crystal, symmetry, method, result
hexagonal Hf3CoRhCuAl3, "P-6, hexagonal", r²SCAN, distance between the nearest copper and aluminum atoms 2.47 Å; distance between the nearest hafnium and cobalt atoms 2.67 Å; distance between the nearest rhodium and aluminum atoms 2.67 Å
monoclinic Hg(PF6)Cl, "C2, monoclinic", r2SCAN+rVV10, distance between the nearest phosphorus and fluorine atoms 1.59 Å; distance between the nearest mercury and chlorine atoms 2.41 Å
Np2AsON, P3m1, r²SCAN, distance between the nearest neptunium and nitrogen atoms 2.29 Å; distance between the nearest neptunium and oxygen atoms 2.31 Å; distance between the nearest neptunium and arsenic atoms 2.94 Å
Ti3BiTe, P21/m, r²SCAN, distance between the nearest titanium and tellurium atoms 2.83 Å; distance between the nearest titanium and bismuth atoms 2.87 Å